DFT results

At the r2SCAN level, BaPt3In2 (P6/mmm) shows an optical reflectivity R at 450 nm of 48 %, an optical reflectivity R at 550 nm of 64 %, an optical reflectivity R at 633 nm of 69 % and an optical reflectivity R at 650 nm of 69 %.